Formula, Symmetry, Functional, CIE L*, a* value, b*, C*
Pr2Ni2In, P4/mbm, r2SCAN, 81, -2, 3, 3
ZrPt₄Zn₃, Pmma, r2SCAN, 77, 4, 3, 4
LaAgC, C2/m, r2SCAN, 74, -2, 11, 11
LaMg₄Cu₂, P4₂/mnm, r2SCAN, 89, -4, 7, 8
Sc₆C₂O₂N, C2/m, r2SCAN, 62, -2, 0.00, 2
Zr₄NbAl₃, P4/mmm, r2SCAN, 82, -3, 3, 4
Nb₂Al₃, Fdd2, r2SCAN, 75, 1, -1, 1
CuTaTe₂, P2₁/m, r2SCAN, 68, -1, -4, 4
LaYPd₄, F4̄3m, r2SCAN, 78, 3, 1, 4
SrRh6Se8, R-3, r2SCAN, 75, -2, 4, 5
ErRuGe, Pnma, r2SCAN, 74, 1, 1, 2
Ca₂NiCuGa, Imm2, r2SCAN, 81, -3, 3, 4
SrCuAl, C2/m, r2SCAN, 81, 2, 6, 6
Au₂Zn₄Sn, P4₂/mnm, r2SCAN, 90, 0.00, 2, 2
Mg₃Bi, P6₃/mmc, r2SCAN, 86, -3, -2, 4
CrMnFeGe, F4̄3m, r2SCAN, 77, -6, 1, 6